Computed values

According to DFT (r2SCAN), MoW3 (space group P4/mmm, No. 123) has an electronic density of states at the Fermi level N(E_F) of 0.48 per eV per atom. At the DFT (r2SCAN) level, the (010) facet of BMg2O6Ta (space group Pnma, No. 62) shows a specific surface energy of 1.3 J m⁻². At the r²SCAN+rVV10 with HSE06 band edges level, the orthorhombic Gd3GaO6(110)/tetragonal MgF2(101) heterojunction (remark: 4f levels left out) shows an E_v(film) - E_v(substrate) of 3.60 eV and an E_c(film) - E_c(substrate) of -0.706 eV. At the DFT (r2SCAN) level, Ca3CuZn8 (space group R3m, No. 160) shows a bare conduction-electron plasma energy E_p of 4.67 eV, a lowest volume plasmon energy E_p of 11.85 eV, a quasi-static Q_LSPR (−ε_1/ε_2) at 633 nm of 0.72, an absorptance averaged over the solar spectrum in the opaque limit of 26 %, a T_lum (film thickness 10 nm) of 22 % and a spectral extent of optical hyperbolicity of 0.00 eV. At the DFT (r2SCAN) level, MgNpO6Ra2 (space group Fm-3m, No. 225) shows an electron effective mass m_n* (density of states) of 26 m_0, an effective density of states at the conduction band edge at 300 K of 3.3e+21 per cm³, a separation between the lowest conduction band and the next one of the same spin of 0.00 eV, a m_dh* of 30 m_0, an effective valence band density of states (300 K) of 4.2e+21 per cm³ and an energy offset ΔE to the next same-spin valence band of 0.49 eV. At the hybrid DFT (HSE06) level, Cu at an interstitial site in beta-Ga2O3 shows a spectral width of the emission at T = 300 K (e⁻ capture, initial q = +2) of 0.71 eV. At the DFT (r2SCAN) level, CaF6Ge (space group Fm-3m, No. 225) shows a ΔE_hull of 7 meV/atom, an E_coh of 4.70 eV per atom and a crystal density of 2.85 g/cm3. At the r²SCAN+rVV10 level, a disordered solid solution of Cu2Cd0.6Zn0.4GeTe4 (space group I-42m, No. 121) shows an E_f of -0.2 eV per atom. According to DFT (r2SCAN), Ga6MgZn2 (space group C2/c, No. 15) has an electronic density of states at the Fermi level N(E_F) of 0.27 per eV per atom. According to DFT (r2SCAN), Ca2F7In (space group P2_1/c, No. 14) has an E(VB) − E(VB−1) of 0.00 eV. At the DFT (r2SCAN) level, Pt15SbZn4 (space group P4/mmm, No. 123) shows a mean net atomic charge of Pt from Bader analysis of -0.29 e, a mean net atomic charge of Zn from Bader analysis of 0.81 e and a mean net atomic charge of Sb from Bader analysis of 1.08 e. According to r²SCAN+rVV10, cubic LiI(111) with a rhombohedral Bi2Se3(0001) overlayer has a work of separation of 0.319 J m⁻², a closest atomic contact across the interface of 2.59 Å and a potential step due to the interface dipole of 0.117 eV.